Calculated properties

compound, symmetry, functional, cell volume V (24 atoms) [Å³], volume per atom [Å³]
BaSn2O3, C2/c, MACE-MPA-0 (machine-learned potential), 531.0, 22.13